Computed values

Compound & Symmetry & System & Functional & Remark & Result & measured \\
\hline
Ga2N & R-3m & - & r²SCAN & - & density 5.99 g/cm³; energy above competing phases 242 meV/atom; cohesive energy 3.68 eV/atom; states at Fermi level 0.09 per eV per atom & - \\
ilmenite-type manganese metastannate & - & - & r²SCAN+U+rVV10 & - & density 6.14 g/cm³; energy above competing phases -3 meV/atom & - \\
triclinic Li$_{3}$Ni$_{5}$O$_{10}$ & P1 & - & r²SCAN+U+rVV10 & - & density 4.84 g/cm³; energy above competing phases 42 meV/atom & - \\
CuSi3 & C2/m & - & r²SCAN & - & density 3.50 g/cm³; energy above competing phases 49 meV/atom; cohesive energy 4.45 eV/atom; states at Fermi level 0.07 per eV per atom & - \\
tetragonal Ti$_{3}$Nb$_{2}$Mn$_{5}$ & P4/nmm & - & r²SCAN & - & density 7.32 g/cm³; cohesive energy 4.38 eV/atom; states at Fermi level 0.60 per eV per atom & - \\
tetragonal Ba$_{24}$Ge$_{7}$SiO$_{40}$ & I$\bar{4}$m2 & - & r²SCANh & - & density 6.02 g/cm³; energy above competing phases 2 meV/atom & - \\
a-B$_{17}$Si$_{9}$Zr$_{74}$ & - & - & r²SCAN & a learned potential made the glass & density 6.12 g/cm³ & - \\
monoclinic TiFe$_{6}$Al$_{5}$ & C2/m & - & r²SCAN & - & density 5.83 g/cm³ & - \\
GdYAl2O6 & Pmn21 & - & r²SCAN & - & density 6.40 g/cm³; energy above competing phases 2 meV/atom; cohesive energy 6.84 eV/atom & - \\
hexagonal silicon carbide & P6$_{3}$ & - & r²SCAN & - & density 3.11 g/cm³; energy above competing phases 87 meV/atom; cohesive energy 6.35 eV/atom & SiC (6H, P63mc): density = 3210 kg/m³ (300 K); SiC (phase not stated): cohesive energy = 6.34 eV per atom \\
amorphous Sb13Te49S38 & - & - & r²SCAN+rVV10 & - & density 4.759 g/cm³; Young's modulus 19.594 GPa; mean coordination 2.287; mean bond length 2.598 Å & - \\
V2Co & I4/mcm & - & r²SCAN & - & density 7.182 g/cm³; mean distance to the nearest neighbour 2.401 Å; lattice constant a 5.625 Å; lattice constant c 4.700 Å; mean distance from the V site to its 15 nearest neighbours 2.768 Å & - \\
melt-quenched amorphous Zr$_{0.44}$Mg$_{0.31}$Hf$_{0.25}$O$_{x}$N$_{y}$ (N/(N+O) = 0.13) & - & - & r²SCAN+rVV10 & a learned potential made the glass & density 6.078 g/cm³; Young's modulus 144 GPa; mean coordination of the cations 5.80; mean bond length 2.103 Å; formation energy -3.22 eV/atom & - \\
Ir2RhNi & I-4m2 & - & r²SCAN & - & density 17.16 g/cm³; mean distance to the nearest neighbour 2.644 Å; lattice constant a 3.739 Å; lattice constant c 7.561 Å; mean distance from the Rh site to its 12 nearest neighbours 2.653 Å & - \\
orthorhombic NbAuZn & Cmcm & - & PBEsol & - & density 11.87 g/cm³; mean distance to the nearest neighbour 2.671 Å; lattice constant a 4.186 Å; lattice constant c 5.434 Å; mean distance from the Au site to its 9 nearest neighbours 2.714 Å & - \\
monoclinic TiTa$_{2}$O$_{7}$ & P2$_{1}$/c & ISPIN = 1 & r²SCAN+rVV10 & - & density 7.63 g/cm³; cohesive energy 7.35 eV/atom & - \\
tetragonal gadolinium vanadate & P4/nbm & - & PBEsol & - & density 6.357 g/cm³; mean distance to the nearest neighbour 1.839 Å; lattice constant a 5.479 Å; lattice constant c 4.736 Å; mean distance from the V site to its 6 nearest neighbours 2.085 Å & GdVO4 (I41/amd): density = 5.47 g/cm³ (single crystal) \\
orthorhombic ThPt$_{2}$As & Pnma & - & r²SCAN & - & density 13.68 g/cm³; energy above competing phases 158 meV/atom; cohesive energy 6.06 eV/atom; states at Fermi level 0.49 per eV per atom & - \\
tetragonal In$_{2}$AlAs$_{3}$ & I$\bar{4}$m2 & - & r²SCAN+rVV10 & - & density 5.09 g/cm³; energy above competing phases 13 meV/atom; cohesive energy 3.47 eV/atom & - \\
orthorhombic Rh$_{4}$Ni$_{2}$Pd$_{3}$ & Immm & - & r²SCAN & - & density 11.44 g/cm³; mean distance to the nearest neighbour 2.631 Å; lattice constant a 3.756 Å; lattice constant b 8.053 Å; lattice constant c 8.144 Å; mean distance from the Rh site to its 12 nearest neighbours 2.685 Å & - \\
trigonal Tb$_{6}$N$_{5}$ & P$\bar{3}$m1 & ISPIN = 1 & r²SCAN & - & density 9.28 g/cm³; states at Fermi level 0.289 per eV per atom & - \\
Sc3C2Sb & P63/mmc & - & r²SCAN & - & density 4.69 g/cm³ & - \\
orthorhombic aluminium vanadate & Cmm2 & - & r²SCAN+U & - & density 4.18 g/cm³; energy above competing phases 50 meV/atom & - \\
a-B$_{24}$Nb$_{8}$Ta$_{39}$Ti$_{29}$ & - & - & r²SCAN & a learned potential made the glass & density 10.427 g/cm³; formation energy -0.142 eV/atom & - \\